DFT results

According to r2SCAN, orthorhombic AuBNb (Cmcm) has an absorption of a small sphere in water (400 to 700 nm) of 14 μm²/μm³ and an absorption of a small sphere in water (700 to 1350 nm) of 5.2 μm²/μm³.

At the r2SCAN level, orthorhombic B4Ca2PtRh4 (Fmmm) shows an absorption of a small sphere in water (400 to 700 nm) of 19 μm²/μm³ and an absorption of a small sphere in water (700 to 1350 nm) of 3.2 μm²/μm³.

According to r2SCAN, tetragonal BaCu4Ga2 (I4/mcm) has an absorption of a small sphere in water (400 to 700 nm) of 23 μm²/μm³ and an absorption of a small sphere in water (700 to 1350 nm) of 5.8 μm²/μm³.

At the r2SCAN level, Y2IrPdIn4 (Amm2) shows an absorption of a small sphere in water (400 to 700 nm) of 16 μm²/μm³ and an absorption of a small sphere in water (700 to 1350 nm) of 6.0 μm²/μm³.

According to r2SCAN, tetragonal La2PdPt4Sb3 (P-4m2) has an absorption of a small sphere in water (400 to 700 nm) of 16 μm²/μm³ and an absorption of a small sphere in water (700 to 1350 nm) of 6.9 μm²/μm³.

According to r2SCAN, tetragonal Cu4GaSc5 (P4/mmm) has an absorption of a small sphere in water (400 to 700 nm) of 21 μm²/μm³ and an absorption of a small sphere in water (700 to 1350 nm) of 9.2 μm²/μm³.

At the r2SCAN level, tetragonal Mn2Pd3 (I4/mmm) shows an absorption of a small sphere in water (400 to 700 nm) of 12 μm²/μm³ and an absorption of a small sphere in water (700 to 1350 nm) of 3.7 μm²/μm³.

At the r2SCAN level, cubic AlCu3Te4 (P-43m) shows an absorption of a small sphere in water (400 to 700 nm) of 5.6 μm²/μm³ and an absorption of a small sphere in water (700 to 1350 nm) of 29 μm²/μm³.

At the r2SCAN level, cubic Co4IrTi (F-43m) shows an absorption of a small sphere in water (400 to 700 nm) of 12 μm²/μm³ and an absorption of a small sphere in water (700 to 1350 nm) of 3.3 μm²/μm³.

At the r2SCAN level, LaSc5Zn4 (P4/mmm) shows an absorption of a small sphere in water (400 to 700 nm) of 20 μm²/μm³ and an absorption of a small sphere in water (700 to 1350 nm) of 6.0 μm²/μm³.

According to r2SCAN, tetragonal Ag3CuY4 (P4/mmm) has an absorption of a small sphere in water (400 to 700 nm) of 33 μm²/μm³ and an absorption of a small sphere in water (700 to 1350 nm) of 7.1 μm²/μm³.

According to r2SCAN, tetragonal Ge2RhRuYb (I-4m2) has an absorption of a small sphere in water (400 to 700 nm) of 17 μm²/μm³ and an absorption of a small sphere in water (700 to 1350 nm) of 7.1 μm²/μm³.

At the r2SCAN level, tetragonal FeTi2V (P4/mmm) shows an absorption of a small sphere in water (400 to 700 nm) of 10 μm²/μm³ and an absorption of a small sphere in water (700 to 1350 nm) of 2.9 μm²/μm³.

At the r2SCAN level, Sr4CuAg3 (Pmm2) shows an absorption of a small sphere in water (400 to 700 nm) of 42 μm²/μm³ and an absorption of a small sphere in water (700 to 1350 nm) of 7.5 μm²/μm³.

At the r2SCAN level, NiIrSi2 (Pmm2) shows an absorption of a small sphere in water (400 to 700 nm) of 10 μm²/μm³ and an absorption of a small sphere in water (700 to 1350 nm) of 5.7 μm²/μm³.

At the r2SCAN level, monoclinic As2LaRh2 (C2/m) shows an absorption of a small sphere in water (400 to 700 nm) of 16 μm²/μm³ and an absorption of a small sphere in water (700 to 1350 nm) of 6.4 μm²/μm³.

According to r2SCAN, orthorhombic Al4YZn (Cmcm) has an absorption of a small sphere in water (400 to 700 nm) of 9.5 μm²/μm³ and an absorption of a small sphere in water (700 to 1350 nm) of 3.0 μm²/μm³.

At the r2SCAN level, orthorhombic NbRu6Sc5 (Immm) shows an absorption of a small sphere in water (400 to 700 nm) of 11 μm²/μm³ and an absorption of a small sphere in water (700 to 1350 nm) of 8.3 μm²/μm³.

At the r2SCAN level, SrIn4Ge2 (Cmmm) shows an absorption of a small sphere in water (400 to 700 nm) of 11 μm²/μm³ and an absorption of a small sphere in water (700 to 1350 nm) of 3.1 μm²/μm³.

According to r2SCAN, orthorhombic AlMg5Y6 (Cmmm) has an absorption of a small sphere in water (400 to 700 nm) of 18 μm²/μm³ and an absorption of a small sphere in water (700 to 1350 nm) of 6.1 μm²/μm³.

According to r2SCAN, hexagonal MgPd6Te2 (P-62m) has an absorption of a small sphere in water (400 to 700 nm) of 17 μm²/μm³ and an absorption of a small sphere in water (700 to 1350 nm) of 5.9 μm²/μm³.

According to r2SCAN, monoclinic CCl2La4N (P2/m) has an absorption of a small sphere in water (400 to 700 nm) of 20 μm²/μm³ and an absorption of a small sphere in water (700 to 1350 nm) of 14 μm²/μm³.

According to r2SCAN, La5Ni6 (Cmmm) has an absorption of a small sphere in water (400 to 700 nm) of 15 μm²/μm³ and an absorption of a small sphere in water (700 to 1350 nm) of 4.7 μm²/μm³.

At the r2SCAN level, orthorhombic CoHfY2 (Pnma) shows an absorption of a small sphere in water (400 to 700 nm) of 15 μm²/μm³ and an absorption of a small sphere in water (700 to 1350 nm) of 5.1 μm²/μm³.

According to r2SCAN, YbH2P2O7 (C2/c) has an absorption of a small sphere in water (400 to 700 nm) of 4.5 μm²/μm³ and an absorption of a small sphere in water (700 to 1350 nm) of 0.20 μm²/μm³.

At the r2SCAN level, cubic FeIr3 (Pm-3m) shows an absorption of a small sphere in water (400 to 700 nm) of 7.2 μm²/μm³ and an absorption of a small sphere in water (700 to 1350 nm) of 2.1 μm²/μm³.

At the r2SCAN level, YbTa2B6 (P6/mmm) shows an absorption of a small sphere in water (400 to 700 nm) of 13 μm²/μm³ and an absorption of a small sphere in water (700 to 1350 nm) of 4.9 μm²/μm³.

According to r2SCAN, orthorhombic BBeMoW (Amm2) has an absorption of a small sphere in water (400 to 700 nm) of 13 μm²/μm³ and an absorption of a small sphere in water (700 to 1350 nm) of 5.8 μm²/μm³.

At the r2SCAN+rVV10 level, monoclinic CCa (C2/m) shows an absorption of a small sphere in water (400 to 700 nm) of 42 μm²/μm³ and an absorption of a small sphere in water (700 to 1350 nm) of 13 μm²/μm³.

According to r2SCAN, monoclinic Al3Zn2 (C2/m) has an absorption of a small sphere in water (400 to 700 nm) of 3.1 μm²/μm³ and an absorption of a small sphere in water (700 to 1350 nm) of 0.91 μm²/μm³.

According to r2SCAN, rhombohedral Ir2La6NiRh (R3) has an absorption of a small sphere in water (400 to 700 nm) of 14 μm²/μm³ and an absorption of a small sphere in water (700 to 1350 nm) of 6.2 μm²/μm³.

According to r2SCAN, orthorhombic Ba4Si3Zn (Pmm2) has an absorption of a small sphere in water (400 to 700 nm) of 16 μm²/μm³ and an absorption of a small sphere in water (700 to 1350 nm) of 6.3 μm²/μm³.